Q: What does GGA-PBEsol give for PrOF [P4/nmm, no. 129]?
A: The unit-cell volume (Z = 2) is 77.01 Å³ and the volume per atom is 12.84 Å³.

Task: estimate the r²SCAN+D4 result for Bi₃Al₂Te₃I₃Br₆ [Cm, no. 8].
Answer: unit cell volume (Z = 2) 1307 Å³

Task: estimate the DFT-LDA result for ScAgTi₂O₆ [I-42m, no. 121].
Answer: unit cell volume 206.8 Å³, number of atoms in the cell 20 and volume per atom 10.34 Å³

Q: What does DFT-LDA give for MoPt3 [P63/mmc]?
A: The unit cell volume is 117.7 Å³ and the number of formula units Z is 2.